crystal, space group, theory, result
YTaBr7Cl, No. 1, optB88-vdW, volume of the conventional unit cell (10 atoms) 315.1 Å³; volume per atom 31.52 Å³
MgSnCS, No. 160, GGA-PBEsol, volume of the conventional unit cell (hexagonal axes) 241.6 Å³; number of atoms in the cell 12
Rb2FeTiO4, No. 5, r2SCAN+U, volume of the conventional unit cell 411.2 Å³; number of formula units Z 2
B6N5As, No. 8, PBE+D3(BJ), volume of the conventional unit cell 276.2 Å³; number of formula units Z 2
Sc2O3 (scandium oxide), No. 167, rigid-ion Morse (force field), volume of the conventional unit cell (hexagonal axes) 352.3 Å³; number of atoms in the cell 30; volume per atom 11.74 Å³
Au2CdGeTe4, No. 121, r²SCAN, volume of the conventional unit cell 505.8 Å³; number of atoms in the cell 16; volume per atom 31.61 Å³
NdNiAl4, No. 63, GGA-PBE, volume of the conventional unit cell 431.8 Å³; number of atoms in the cell 24
CsRbLiBi, No. 11, r2SCAN+D3(BJ)-ATM, volume of the conventional unit cell 338.8 Å³; number of atoms in the cell 8; volume per atom 42.35 Å³
Y2Pd3AuSi4, P-4m2, r²SCAN, volume of the conventional unit cell (10 atoms) 173.8 Å³; volume per atom 17.38 Å³
Ca4PdO5, No. 87, r2SCAN+rVV10, volume of the conventional unit cell 261.2 Å³; number of formula units Z 2
Nb2VCN2, No. 38, PET-OMat-S (machine-learned potential), volume of the conventional unit cell (Z = 2) 126.3 Å³
MgTiOs2C4, P4mm, GGA-PBE, volume of the conventional unit cell 95.44 Å³; number of atoms in the cell 8; volume per atom 11.93 Å³